DFT results

TiVWIr (F-43m, no. 216) | r2SCAN meta-GGA | position of the reflectivity dip: 560 nm | minimum reflectance of the dip: 60 %
Sc6Rh5Si (Cmmm, no. 65) | r2SCAN meta-GGA | position of the reflectivity dip: 480 nm | minimum reflectance of the dip: 30 %
BaCuIn6 (P4/mmm, no. 123) | r2SCAN meta-GGA | position of the reflectivity dip: 720 nm | minimum reflectance of the dip: 60 %
Sr2PdAuAl4 (Amm2) | r2SCAN meta-GGA | position of the reflectivity dip: 520 nm | minimum reflectance of the dip: 42 %
Hf2SbAs (P63/mmc) | r2SCAN meta-GGA | position of the reflectivity dip: 560 nm | minimum reflectance of the dip: 44 %
BaRh2Sn (Pmmn) | r2SCAN meta-GGA | position of the reflectivity dip: 520 nm | minimum reflectance of the dip: 47 %
Sc2RuAu (Fm-3m) | r2SCAN meta-GGA | position of the reflectivity dip: 400 nm | minimum reflectance of the dip: 40 %
TaRh2 (I4_1/amd, no. 141) | r2SCAN meta-GGA | position of the reflectivity dip: 480 nm | minimum reflectance of the dip: 58 %
L12 NbRu3 (Pm-3m, no. 221) | r2SCAN meta-GGA | position of the reflectivity dip: 610 nm | minimum reflectance of the dip: 57 %
SrMgAg2Zn2 (P-3m1, no. 164) | r2SCAN meta-GGA | position of the reflectivity dip: 520 nm | minimum reflectance of the dip: 52 %
Y5AlTe4 (I4/m, no. 87) | r2SCAN+rVV10 | position of the reflectivity dip: 410 nm | minimum reflectance of the dip: 26 %
Sr2Pt4ZnAs3 (P-4m2, no. 115) | r2SCAN meta-GGA | position of the reflectivity dip: 420 nm | minimum reflectance of the dip: 32 %